Simulation summary

formula & space group & case & theory & result \\
\hline
trigonal BaSrAl$_4$O$_8$ & P-31m & neutral interstitial aluminum (Al$_\text{i}$), supercell of 42 atoms & DFT-r2SCAN & total magnetization of the cell 1 μB; maximum spin magnetic moment on a single atom 0.099 μB \\
SrRuF6 & P-1 & - & DFT-r2SCAN & square root of the per-axis mean-square displacement (MSD) of Sr at 298 K 0.107 Å; square root of the per-axis mean-square displacement (MSD) of Ru at 298 K 0.083 Å; square root of the per-axis mean-square displacement (MSD) of F at 298 K 0.122 Å \\
orthorhombic MgHfTa & Cmme & - & DFT-r2SCAN & nearest-neighbour Ta–Ta distance 2.79 Å; shortest Hf–Ta bond length 2.89 Å; nearest-neighbour Mg–Mg distance 2.98 Å \\
tetragonal NbAg$_4$ & I4/m & lattice fixed to that of NbPd$_4$ & optB86b-vdW & density of states within about 0.2 eV of the Fermi energy 0.988 states/eV per atom \\
Rb2AcScS4 & P2/m & - & r2SCAN+rVV10 & effective hole mass along a direction 7° from the a axis 0.47 mₑ; b-axis hole mass m$_h$,b 1.4 mₑ; hole mass 7° off the ab-plane normal 3.8 mₑ \\
orthorhombic V$_{12}$RuGe$_3$ & Pmmm & - & DFT-r2SCAN & Bader partial charge averaged over V sites 0.51 e; Bader partial charge averaged over Ru sites -1.97 e; Bader partial charge averaged over Ge sites -1.40 e \\
CaPt2AlSn & P4/nmm & - & DFT-r2SCAN & V/N 20.3 Å³ per atom \\
orthorhombic PrYbSe$_3$ & Cmcm & temp. 300 K & r2SCAN+rVV10 & κ$_{lat}$ 2.2 W m⁻¹ K⁻¹; isotopically pure lattice thermal conductivity 2.2 W m⁻¹ K⁻¹; lattice thermal conductivity at a crystallite size of 100 nm 1.7 W m⁻¹ K⁻¹; phononic thermal diffusivity 1.4 mm²/s; heat capacity at constant volume (C$_v$) 1.52 MJ/(m³ K); heat-capacity-weighted anharmonic linewidth (% of frequency) 1.4 \\